Simulation summary

Calculations on In<sub>2</sub>AlAs<sub>2</sub>Sb [P3m1] with PET-OMat-S (machine-learned potential) yield a unit cell volume (6 atoms) of 177.8 Å³.